Simulation summary

MnCo2O5 [C2/c]; PBE+U; total magnetic moment 0.00 μB per formula unit
GeS4 [Fdd2]; r²SCAN+rVV10; magnetic moment 0.00 μB per formula unit